DFT results

monoclinic MnCrCl₆ (No. 5) was studied in r2SCAN+U+rVV10 shifted to the HSE06 gap, where its refractive index n for 589 nm light polarised at 46° to the c axis equals 2.29, its n_b(589 nm) equals 2.37 and its refractive index for 589 nm light polarised at an angle of 30° to the a-axis equals 2.73.

Within r2SCAN+rVV10 shifted to the HSE06 gap, monoclinic ordered Ca₃Sb₁.₅As₀.₅ (No. 14) is found to have a n(0) of 2.85, a high-frequency dielectric constant of 8.15, a n(589 nm) of 3.97, a Δn (long-wavelength limit) of 0.063, a birefringence value (Δn) at λ = 589 nm of 0.356 and a direct-transition absorption onset at α = 1 × 10⁴ cm⁻¹ of 1.89 eV.

BaPdS2O (Cmcm) was studied in DFT (PBEsol) (remark: without LO-TO splitting), where its top zone-centre optical mode equals 522 cm⁻¹.

Within hybrid DFT (HSE06), kagome Fe3Sn2 (R-3m) is found to have a formation energy from the elements of 0.00 eV per atom.

Hf2NiZn3 (Pmm2) was studied in DFT (r2SCAN), where its unscreened intraband plasma energy equals 4.24 eV, its smallest principal Drude plasma energy ħω_p equals 2.97 eV, its energy of the lowest plasmon mode equals 14.94 eV, its LSPR quality factor −ε′/ε″ (λ = 633 nm) equals 0.07, its solar energy absorption of an opaque layer equals 42 % and its T_vis of a 10 nm film equals 30 %.

Within HSEsol, rhombohedral K₄RuN₆O₁₂ (No. 148) is found to have a calculated max. energy gap near E_F of 4.032 eV and a calculated HOMO-LUMO gap of 4.032 eV.

Within r2SCAN+U+rVV10, ZnCoCl4 (C2221) is found to have a hole effective mass along the a axis of 4.8 m_0, a m*_h,b of 5.8 m_0 and a hole mass parallel to the c-axis of 9.4 m_0.

Within DFT (r2SCAN), trigonal La₆NiGe₂S₁₄ (No. 143) is found to have a second-order elastic constant C15 of -0.9 GPa.

Co3IrSb12 (R-3) was studied in DFT (r2SCAN), where its Bader volume averaged over Co sites equals 13.8 Å^3, its Bader volume averaged over Ir sites equals 22.4 Å^3 and its Bader volume averaged over Sb sites equals 26.2 Å^3.

monoclinic Mg₂NbPt₃Sb₃ (No. 9) was studied in DFT (r2SCAN), where its Bader volume averaged over Mg sites equals 6.0 Å^3, its Bader volume averaged over Nb sites equals 15.1 Å^3, its Bader volume averaged over Pt sites equals 27.2 Å^3 and its Bader volume averaged over Sb sites equals 25.8 Å^3.

triclinic GaBr₂I (No. 2) (at 2 GPa) was studied in DFT-LDA, where its volume per atom equals 27.7 Å³ per atom.

Within DFT (r2SCAN), AgMgF3 (Pnma) is found to have a volume per atom of 11.9 Å³ per atom.

Within DFT (r2SCAN), trigonal La₂NiPd₃Ga₂(0001) (No. 156) (outermost layer La, subsurface Pd, Ga, Pd, La and Pd) is found to have a work function φ of 2.87 eV.

cubic PdGaSb (No. 216) was studied in DFT (r2SCAN), where its real part of the dielectric function at 633 nm equals 5.7 and its imaginary permittivity ε″ at 633 nm equals 24.

Within DFT (r2SCAN), monoclinic Ba₅Al (No. 12) is found to have a resistivity–mean free path product along the worst axis of 64.9 ×10⁻¹⁶ Ω m² and a spin polarization of the current of 7 %.

In2VF6 (C2/m) (spins alternating (010) planes) was studied in PBE0, where its highest spin moment of any atom equals 1.005 μB.